* RbLuBeS3 (#63): r2SCAN formation energy relative to the convex hull 19 meV per atom, E_coh 4.75 eV/atom, crystallographic density Dx 4.25 g/cc